Calculated properties

Crystal; Symmetry; Method; States at the Fermi level per eV per atom of its element (Sn 5s); States at the Fermi level per eV per atom of its element (Sn 5p); States at the Fermi level per eV per atom of its element (V 3d); States at the Fermi level per eV per atom of its element (S 3p)
SnV3S6; P6322; DFT-r2SCAN; 0.039; 0.086; 1.01; 0.078